Q: What does PBEsol+DMFT give for CoCuAuNi2 (P4mm) (-1.6% biaxial strain in the (001) plane)?
A: The electronic heat capacity coefficient γ is 71.45 mJ/(mol K²).

Task: estimate the r2SCAN+DMFT at 600 K with a fixed double counting result for FeInSn (Fddd, no. 70).
Answer: magnetic ions' share of the states at the poorer edge of the gap by DMFT, taken as 0 if there is no gap or a wide band sets it 0.00 % and electronic heat capacity coefficient by DMFT 56.1 mJ/(mol K²)

Task: estimate the DFT (r2SCAN) result for Sr2CaF6 (Immm, no. 71).
Answer: vibrational entropy (50 K) 12.6 J/(mol K), vibrational entropy (100 K) 56.7 J/(mol K), vibrational entropy (200 K) 156.6 J/(mol K), vibrational entropy (298 K) 232.2 J/(mol K), vibrational entropy (600 K) 380.7 J/(mol K) and vibrational entropy (1000 K) 493.2 J/(mol K)

Task: estimate the PBEsol+DMFT result for RuIr7 (Fm-3m, no. 225).
Answer: electronic heat capacity coefficient γ 16.312 mJ/(mol K²)

Q: What does PBEsol+DMFT give for VNi5 (Cmmm, no. 65)?
A: The electronic heat capacity coefficient γ is 19.086 mJ/(mol K²).

Q: What does DFT (r2SCAN) give for Ca2Ni3Zn (P63/mmc, no. 194)?
A: The energy above hull is 29 meV/atom, the cohesive energy is 3.43 eV/atom, the states at Fermi level is 0.59 per eV per atom, the unenhanced Sommerfeld coefficient is 8.34 mJ/(mol K²) and the density is 5.57 g/cm³.

Task: estimate the DFT (r2SCAN) result for Co2PdPtSi2 (P4mm, no. 99).
Answer: energy above hull 74 meV/atom, cohesive energy 5.22 eV/atom, states at Fermi level 0.64 per eV per atom, unenhanced Sommerfeld coefficient 9.06 mJ/(mol K²), density 10.5 g/cm³ and formation energy with spin-orbit coupling -0.449 eV/atom

Task: estimate the r2SCAN+U+rVV10 result for FeCl3F4 (P-1, no. 2).
Answer: energy above hull 74 meV/atom, states at Fermi level 0.27 per eV per atom, unenhanced Sommerfeld coefficient 5.04 mJ/(mol K²) and density 2.69 g/cm³

Task: estimate the DFT (r2SCAN) result for Mn3Co8Si5 (Pm-3m, no. 221).
Answer: vibrational entropy (50 K) 8 J/(mol K), vibrational entropy (100 K) 64 J/(mol K), vibrational entropy (200 K) 219 J/(mol K), vibrational entropy (298 K) 349 J/(mol K), vibrational entropy (600 K) 606 J/(mol K) and vibrational entropy (1000 K) 806 J/(mol K)

Q: What does DFT (r2SCAN) give for MgCd7O8 (P3m1, no. 156)?
A: The isochoric heat capacity (50 K) is 101 J/(mol K), the isochoric heat capacity (100 K) is 174 J/(mol K), the isochoric heat capacity (200 K) is 282 J/(mol K), the isochoric heat capacity (298 K) is 334 J/(mol K), the isochoric heat capacity (600 K) is 381 J/(mol K) and the isochoric heat capacity (1000 K) is 392 J/(mol K).

Task: estimate the DFT (r2SCAN) result for K4ThPa3O12 (Im-3m).
Answer: energy above hull 62 meV/atom, cohesive energy 6.35 eV/atom, states at Fermi level 0.38 per eV per atom, unenhanced Sommerfeld coefficient 18.0 mJ/(mol K²), density 6.25 g/cm³ and formation energy with spin-orbit coupling -3.254 eV/atom

Task: estimate the r2SCAN+rVV10 result for amorphous Nb2O5 (remark: a learned potential made the glass; the cells have voids).
Answer: vibrational entropy at 300 K 2.39 k_B per atom and zero-point energy 71.3 meV/atom

Task: estimate the DFT (r2SCAN) result for Pd2Cu7 (P-31m, no. 162).
Answer: energy above hull 47 meV/atom, cohesive energy 3.98 eV/atom, states at Fermi level 0.32 per eV per atom, unenhanced Sommerfeld coefficient 6.75 mJ/(mol K²) and density 9.82 g/cm³

Task: estimate the DFT (r2SCAN) result for V8W5 (R-3m).
Answer: energy above hull 93 meV/atom, cohesive energy 5.91 eV/atom, states at Fermi level 0.51 per eV per atom, unenhanced Sommerfeld coefficient 15.7 mJ/(mol K²), density 11.75 g/cm³ and formation energy with spin-orbit coupling 0.033 eV/atom

Q: What does DFT (r2SCAN) give for Y3Zr3NiTe2 (P-62m, no. 189)?
A: The energy above hull is 57 meV/atom, the cohesive energy is 5.05 eV/atom, the states at Fermi level is 0.66 per eV per atom, the unenhanced Sommerfeld coefficient is 14.13 mJ/(mol K²), the density is 6.52 g/cm³ and the formation energy with spin-orbit coupling is -0.754 eV/atom.

Task: estimate the DFT (r2SCAN) result for Pt2Ga3 alloyed with Au at 4 of 8 Pt positions and Al at 6 of 12 Ga positions (remark: it fails the test of stability).
Answer: volume change on forming from the elements -0.234 %, heat of formation -0.548 eV/atom and energy above competing phases 0.10 eV/atom